formula; space group; system; measured; theory; result
Ag3CrCl2F6; C2/m; -; -; r2SCAN+U; "energy above hull 18 meV/atom; states at Fermi level 0.26 per eV per atom; unenhanced Sommerfeld coefficient 7.3 mJ/(mol K²); density 4.91 g/cm³"
alpha-cristobalite GeO2; P41212; -; GeO2 (hexagonal, P3121): heat capacity = 12.45 cal/(mol K) (298.15 K); DFT-r2SCAN; "isochoric heat capacity (50 K) 9.9 J/(mol K); isochoric heat capacity (100 K) 23.4 J/(mol K); isochoric heat capacity (200 K) 41.1 J/(mol K); isochoric heat capacity (298 K) 52.2 J/(mol K); isochoric heat capacity (600 K) 66.6 J/(mol K); isochoric heat capacity (1000 K) 71.7 J/(mol K)"
LiTaAl2; P4/mmm; -; -; r2SCAN, harmonic, at constant volume; harmonic heat capacity at 298 K by r2SCAN 85.2 J/(mol K)
VSi; P213; -; -; PBEsol+DMFT; electronic heat capacity coefficient γ 2.776 mJ/(mol K²)
TiCo2Rh; P4/mmm; -; -; PBEsol+DMFT; electronic heat capacity coefficient γ 17.056 mJ/(mol K²)
L10 NiPt; -; +3% [001]/[100] shear strain; unstrained Pt0.5Ni0.5 (alloy, disordered fcc, Fm-3m): Sommerfeld coefficient = 12.81 mJ/(mol K²) (polycrystal, disordered, low-temperature specific heat); PBEsol+DMFT; electronic heat capacity coefficient γ 14.086 mJ/(mol K²)
U(PO4)Cl; Cmcm; -; -; r2SCAN+U; "isochoric heat capacity (50 K) 28.7 J/(mol K); isochoric heat capacity (100 K) 65.8 J/(mol K); isochoric heat capacity (200 K) 105.0 J/(mol K); isochoric heat capacity (298 K) 126.0 J/(mol K); isochoric heat capacity (600 K) 156.1 J/(mol K); isochoric heat capacity (1000 K) 166.6 J/(mol K)"
Ru3Co2Rh3; Pmm2; under 7.5 GPa; -; PBEsol+DMFT; electronic heat capacity coefficient γ 38.416 mJ/(mol K²)